DFT results

Task: estimate the r2SCAN result for Hf<sub>2</sub>ZrNiIr<sub>2</sub>Al<sub>3</sub> (Amm2) (remark: metallic, and in good metals electrons carry most of the heat).
Answer: B/G 2.50, speed of sound (longitudinal) 4.95 km/s, transverse elastic wave velocity v<sub>t</sub> 2.53 km/s, average elastic wave velocity v<sub>m</sub> 2.83 km/s, T<sub>Debye</sub> 331 K and κ<sub>L</sub>,min 0.86 W m-1 K-1